First-principles data

Q: What does DFT (r2SCAN) give for In3AlAsSb3 [Amm2]?
A: The softest optical mode frequency at q = 0 (negative if unstable) is 36.65 cm^-1.

Task: estimate the DFT (PBEsol) result for K4GaBr5 [I4] (+3% (001) biaxial strain, out-of-plane dimension fixed).
Answer: softest optical mode frequency at q = 0 (negative if unstable) 28.56 cm^-1, average ε_∞ 3.012, zero-frequency electronic refractive index (directional average) 1.736 and optical anisotropy Δn (n_e − n_o) 0.031

Task: estimate the MACE-MPA-0 (machine-learned potential) result for V4InGaC2 [P-6m2].
Answer: softest optical mode frequency at q = 0 (negative if unstable) 65.98 cm^-1

Task: estimate the DFT (PBEsol) result for Cd2In3AlO8 [R-3m].
Answer: softest optical mode frequency at q = 0 (negative if unstable) 86.41 cm^-1

Task: estimate the PET-OMat-S+D3(BJ) (machine-learned potential) result for Be2Cd2HgS5 [R3m].
Answer: softest optical mode frequency at q = 0 (negative if unstable) 19.22 cm^-1

Task: estimate the DFT (LDA) result for Cd2Zn2Se3Te [R3m].
Answer: softest optical mode frequency at q = 0 (negative if unstable) 28.79 cm^-1

Task: estimate the DFT (r2SCAN) result for EuTi2Ir2 [I4/mmm].
Answer: softest optical mode frequency at q = 0 (negative if unstable) 89.09 cm^-1

Q: What does DFT (PBEsol) give for PtRhAl2 [I-4m2]?
A: The softest optical mode frequency at q = 0 (negative if unstable) is 110.4 cm^-1.

Task: estimate the DFT (PBEsol) result for trirutile MgBi2O6 (+3% strain along [001], no Poisson relaxation).
Answer: softest optical mode frequency at q = 0 (negative if unstable) 66.16 cm^-1

Task: estimate the SevenNet-0 (machine-learned potential) result for Mn3HgS3Te [Pmm2] (remark: not the ground state).
Answer: softest optical mode frequency at q = 0 (negative if unstable) 27.65 cm^-1

Q: What does DFT (PBEsol) give for AgAuPdSn [F-43m]?
A: The softest optical mode frequency at q = 0 (negative if unstable) is 95.15 cm^-1.

Q: What does HISS give for inverse Heusler Fe2CoSi (-0.75% biaxial strain parallel to (001)) (remark: doubtful: the cells may be in different spin or electronic states, so their differences needn't come from the stated change)?
A: The softest optical mode frequency at q = 0 (negative if unstable) is -126.4 cm^-1.

Task: estimate the DFT (r2SCAN) result for Pb2MgSnTe4 [P2/m].
Answer: softest optical mode frequency at q = 0 (negative if unstable) 29.76 cm^-1

Task: estimate the GFN1-xTB (tight binding) result for Al4PAs3 [I-42m].
Answer: softest optical mode frequency at q = 0 (negative if unstable) 67.58 cm^-1

Task: estimate the DFT (LDA) result for Au3VTe4 [P-43m] (at the lattice parameters of Ag3VTe4).
Answer: softest optical mode frequency at q = 0 (negative if unstable) 37.85 cm^-1

Q: What does DFT (r2SCAN) give for Ge4Sn2S4TeSe [Cm] (-1.5% biaxial strain parallel to (001)) (remark: doubtful: it relaxed to a cell whose proportions differ from the given one's by over 8%)?
A: The softest optical mode frequency at q = 0 (negative if unstable) is 44.48 cm^-1.